crystal  space group  system  functional  electron mobility at 900 K (AMSET) [cm²/(V s)]  AMSET electron mobility along the second-best axis at 900 K [cm²/(V s)]  fraction of electron scattering due to polar phonons in the pure crystal at 900 K [%]  inverse electron lifetime due to polar phonons in the impurity-free crystal at 900 K [per ps]  AMSET carrier mobility at an n-type doping level of 10¹⁹ cm⁻³ and T = 900 K [cm²/(V s)]  electrical conductivity at an electron concentration of 10¹⁹ cm⁻³ and 900 K (AMSET) [S/cm]
BaSe<sub>2</sub>S  P2<sub>1</sub>, No. 4  temperature: 900, bands: hse06, carriers: electrons, doping: 19  AMSET without the carriers' screening of phonons (r2SCAN's bands fitted to HSE06's, with spin-orbit coupling)  4  4  96  507.9  4  6